Simulation summary

CaZn₇O₈ (P3m1), neutral oxygen vacancy, site 3d at 0.82 0.18 0.87, O-rich by r2SCAN => defect formation energy 4.20 eV
ordered Rb₂K₀.₅Na₀.₅As (P6̄m2) by r²SCAN+D4 (remark: doubtful: it includes the strain energy of another functional's geometry) => energy of formation -0.42 eV/atom
Ho₂O₂Se (P3̄m1) by r2SCAN => rms displacement along one axis at 298 K (Ho) 0.063 Å, rms displacement along one axis at 298 K (O) 0.074 Å, rms displacement along one axis at 298 K (Se) 0.071 Å
cubic strontium oxide (100) covered by orthorhombic germanium monosulfide (001) by r²SCAN+rVV10 => work of separation 0.812 J/m², shortest distance across 1.87 Å, interface dipole 2.02 eV
CdGaON (Pca2₁), CB electrons by r²SCAN + SOC (remark: The undoped crystal's own electrons and holes change the coefficient by 10 μV/K or more up to 10¹⁸ per cm³ at 900 K, and the second set's often at heavier doping and lower temperature too. Those values hang on the gap, and on giving electrons and holes the same relaxation time. r2SCAN usually makes a gap too narrow. HSE06 gives these bands a gap of 1.64 eV) => Seebeck coefficient at 300 K (doping 1e+18 per cm³) -252 μV/K, Seebeck coefficient at 300 K (doping 1e+19 per cm³) -95 μV/K, Seebeck coefficient at 300 K (doping 1e+20 per cm³) -27 μV/K
KMnInI₄ (P2₁/m) by r²SCAN+U+rVV10 => Curie Weiss temperature -6.8 K
Mo3NiB3 (Cmcm) by r2SCAN => bulk modulus 319 GPa
TiNi9In2 (P4/mmm) by r²SCAN + SOC => orbital moments (spins along c, Ti) -0.002 μB, orbital moments (spins along a, Ti) -0.002 μB
Ru₂Si/silicon(111) interface, with segregated Pt by r²SCAN with HSE06 band edges (remark: this method failed its lab check) => electron barrier 0.69 eV, hole barrier 0.43 eV
HfBe₁₃ (Fm3̄c) by r2SCAN => states at the Fermi level per eV per atom of its element (Hf 5d) 0.77
MgAg₂SnS₄ (P4̄2m) by HSE06 => lowest optical phonon at the zone centre (negative if imaginary) 35.00 cm⁻¹
Sc₃Zr₅ (Cmmm) by r2SCAN => absorption of a small sphere in water (400 to 700 nm) 18 μm²/μm³, absorption of a small sphere in water (700 to 1350 nm) 4.9 μm²/μm³